DFT results

Within r2SCAN+rVV10, CrFe4Cu [F-43m, no. 216] is found to have a volume of the unit cell of 309.6 Å³ and a number of atoms in the cell of 24. Cs4Au3Sn [I-43m] was studied in r2SCAN meta-GGA, where its volume of the unit cell equals 3072 Å³ and its number of atoms in the cell equals 64. Hf2Ti3ZnB8 [R-3m, no. 166] was studied in r2SCAN meta-GGA, where its volume of the unit cell (hexagonal axes, 42 atoms) equals 430.5 Å³. CaBeSi2C3 [P63/mmc, no. 194] was studied in r2SCAN meta-GGA, where its volume of the unit cell (Z = 2) equals 149.0 Å³. Ag6BiPO8 [R3, no. 146] was studied in r2SCAN meta-GGA, where its volume of the unit cell (hexagonal axes, 48 atoms) equals 707.0 Å³. Li2TaNbO6 [R-3] was studied in DFT-LDA, where its volume of the unit cell (hexagonal axes, 30 atoms) equals 307.8 Å³ and its volume per atom equals 10.26 Å³. Within MS2, GaAlP2 [P-4m2, no. 115] is found to have a volume of the unit cell of 82.46 Å³ and a number of formula units Z of 1. Within GGA-PBEsol, Sc2ZnPd [Fm-3m, no. 225] is found to have a volume of the unit cell of 283.6 Å³ and a number of atoms in the cell of 16. Within rev-vdW-DF2, ZrPtS4 [P2/m] is found to have a volume of the unit cell of 122.0 Å³ and a number of atoms in the cell of 6. Within PBE+D3(BJ), SnZnO2 [P21/m] is found to have a volume of the unit cell of 120.4 Å³ and a number of formula units Z of 2. Cs2SrFeO6 [Fm-3m, no. 225] was studied in PET-OMat-S (machine-learned potential) (remark: not the ground state), where its volume of the unit cell equals 688.0 Å³ and its number of formula units Z equals 4. Within r2SCAN+SOC, Ta4ZnC2S [P-6m2, no. 187] is found to have a volume of the unit cell of 111.0 Å³ and a number of atoms in the cell of 8.